hexagonal Hf2PtAl3 (space group P63/mmc)
functional: r²SCAN
atomic volume: 16.8 Å^3/atom